DFT results

| Formula | Space group | Theory | Remark | Result |
|---|---|---|---|---|
| tetragonal Al2AsCuSe2 | I-4m2 | r2SCAN meta-GGA | - | cell volume (Z = 2) 264.4 Å³ |
| orthorhombic GaNO2Zn2 | Cmc2_1 | MACE-MPA-0 (machine-learned potential) | - | cell volume 292.0 Å³; number of formula units Z 4; volume per atom 12.17 Å³ |
| Lu2YN3 | Immm | PET-MAD-S 1.6+D3(BJ) (machine-learned potential) | - | cell volume (12 atoms) 162.0 Å³ |
| tetragonal ordered MgSi0.5Ge0.5As2 | I-4 | r2SCAN+rVV10 | - | cell volume (16 atoms) 381.1 Å³ |
| LiSrSb | Pnma | r2SCAN meta-GGA | - | cell volume 330.2 Å³; number of formula units Z 4; volume per atom 27.52 Å³ |
| monoclinic Ga2Li2S3Te | C2 | r2SCAN meta-GGA | - | cell volume 354.4 Å³; number of formula units Z 2 |
| tetragonal H11Mg2Rh5 | I-4m2 | r2SCAN meta-GGA | - | cell volume 315.0 Å³; number of atoms in the cell 36 |
| orthorhombic Au3Ca2Sn | Fmmm | r2SCAN meta-GGA | - | cell volume (48 atoms) 1121 Å³ |
| VZr2CN2 | Imm2 | PET-OMAD-S (machine-learned potential) | - | cell volume (12 atoms) 131.8 Å³; volume per atom 10.98 Å³ |
| tetragonal AlTaTiW | P4mm | DFT (PBEsol) | - | cell volume (Z = 1) 64.55 Å³ |
| monoclinic AlO4Rb5 | P2_1/c | r2SCAN meta-GGA | - | cell volume (Z = 4) 871.2 Å³; volume per atom 21.78 Å³ |
| cubic CrGeMnV | F-43m | SCAN | doubtful | cell volume (16 atoms) 194.6 Å³; volume per atom 12.16 Å³ |